formula; symmetry; method; remark; result
ScPd–H-terminated diamond(111) interface; -; r2SCAN with HSE06 band edges; this method failed its lab check; "electron barrier 4.30 eV; hole barrier 1.00 eV"
MgNi2O4; Pbcm; r2SCAN+U; -; "mean Bader basin volume (Mg) 4.7 Å³; mean Bader basin volume (Ni) 7.4 Å³; mean Bader basin volume (O) 10.8 Å³"